First-principles data

Within DFT (PBEsol), ScYAl2N4 (No. 10) is found to have a unit cell volume (Z = 1) of 84.32 Å³ and a volume per atom of 10.54 Å³.
Within r2SCAN meta-GGA, TlNiPuS3 (No. 63) is found to have a unit cell volume of 568.1 Å³, a number of atoms in the cell of 24 and a volume per atom of 23.67 Å³.
Ca3TeO6 (No. 148) was studied in r2SCAN+rVV10, where its volume of the unit cell (hexagonal axes, Z = 6) equals 835.8 Å³.
AlClBr2 (No. 1) was studied in rVV10 (remark: doubtful: it relaxed to a cell whose proportions differ from the given one's by over 8%), where its volume of the unit cell (Z = 2) equals 207.9 Å³.
B2 NiMn was studied in r2SCAN meta-GGA, where its unit cell volume equals 24.87 Å³ and its number of formula units Z equals 1.
Within r2SCAN+U, FeOF (No. 157) is found to have a unit-cell volume of 97.74 Å³ and a number of atoms in the cell of 9.
Within HSEsol, SrAlBO4 (No. 82) is found to have a unit cell volume of 172.8 Å³ and a number of formula units Z of 2.
Within r2SCAN meta-GGA, Ti2InN (No. 160) is found to have a unit cell volume (hexagonal axes, 12 atoms) of 171.8 Å³.